Within DD-RSH-CAM, MgZrTeO6 (P312) (+3% biaxial strain in the (11-20) plane, other dimensions held) is found to have a calculated band gap E<sub>g</sub> of 5.81 eV.
NiRh6Pd (C2/m) was studied in DFT (r2SCAN), where its Drude plasma frequency equals 5.40 eV, its root mean square (RMS) electron velocity on the Fermi surface equals 3.61 ×10⁵ m/s, its ρ<sub>0λ</sub> product equals 6.70 ×10⁻¹⁶ Ω m², its lowest free-carrier plasma energy equals 5.02 eV, its Drude plasma energy (maximum over directions) equals 5.59 eV and its ρ<sub>0λ</sub> along the best axis equals 6.40 ×10⁻¹⁶ Ω m².